Simulation summary

## Mg2SrN2 in No. 164
r2SCAN+rVV10 results
unit-cell volume: 71.15 Å³
number of atoms in the cell: 5

## BaSrTi2O6 in P4/mmm
PBEsol results
unit-cell volume (10 atoms): 122.4 Å³

## Si3Ge5 in P-43m
PET-OMAD-S (machine-learned potential) results
cell volume V: 172.6 Å³
number of formula units Z: 1

## CsSnSb in Imm2
r2SCAN+rVV10 results
conventional cell volume (12 atoms): 484.9 Å³

## MoZr2HfN4 in No. 8
PBEsol results
unit cell volume: 183.6 Å³
number of atoms in the cell: 16

## Ba2SbVO6 in No. 6
MACE-MPA-0 (machine-learned potential) results
cell volume V: 188.1 Å³
number of formula units Z: 1

## ScYN2 in No. 59
PBE results
unit-cell volume: 105.1 Å³
number of formula units Z: 2

## WC-type hafnium monosulfide
PBE results
unit cell volume: 34.35 Å³
number of atoms in the cell: 2
volume per atom: 17.17 Å³

## La3SiC2O9F3 in No. 38
PBEsol results
unit cell volume (36 atoms): 459.9 Å³
volume per atom: 12.78 Å³

## IrCo3 in No. 25
PBE results
conventional cell volume (4 atoms): 47.68 Å³
volume per atom: 11.92 Å³

## Mn4ScY in No. 216
r2SCAN results
unit cell volume: 452.4 Å³
number of formula units Z: 4

## RhNaRb2F6 in No. 225
LDA results
unit cell volume (Z = 4): 566.7 Å³